Q: What does r²SCAN give for YMgPt (P-62m)?
A: The V/N is 21 A^3/atom.

Task: estimate the r²SCAN result for Ti4SnC2 (R-3m).
Answer: optical reflectivity R at 450 nm 46 %, optical reflectivity R at 550 nm 40 %, optical reflectivity R at 633 nm 46 % and optical reflectivity R at 650 nm 47 %

Task: estimate the r²SCAN result for Mg14NiSn (Amm2).
Answer: EFG tensor eigenvalue V_zz for Ni -0.86 ×10²¹ V/m², nickel electric field gradient (EFG) asymmetry parameter 0.71, Ni quadrupolar coupling constant C_Q (absolute value) 3.39 MHz, Ni NQR frequency ν_NQR (highest line) 1.83 MHz, EFG tensor eigenvalue V_zz for Sn 5.94 ×10²¹ V/m² and tin electric field gradient (EFG) asymmetry parameter 0.22

Task: estimate the r²SCAN result for LaTiSbO6 (P312).
Answer: energy above the hull (EAH) 8 meV atom⁻¹, crystal binding energy relative to isolated atoms 5.98 eV atom⁻¹, ρ 5.48 g/cm³ and E_form (SOC) -2.838 eV atom⁻¹

Q: What does MS-PBEl give for ScInGaAl (Pmmm) (remark: doubtful)?
A: The mean magnitude of the group velocity on the Fermi surface is 6.133 10⁵ m/s.

Q: What does MEAM (force field) give for C15 TiCo2 (+2% biaxial strain in the (110) plane)?
A: The elastic strain energy is 9.744 meV atom⁻¹ and the average in-plane normal stress (+ tensile, − compressive) is 6.300 GPa.

Task: estimate the r²SCAN result for a (11-1)-oriented surface of strontium dicarbide-II (C2/c) (terminated by Sr over C, from the bulk band edges).
Answer: E_vac − E_CBM 1.3 eV

Task: estimate the HSE06 result for a Mg antisite on the In site (MgIn) in CuMg2InS4 (I-42m) (remark: further charges may be stable).
Answer: (-/0) charge transition level above the VBM 0.48 eV and (-/0) charge transition level below the CBM 1.92 eV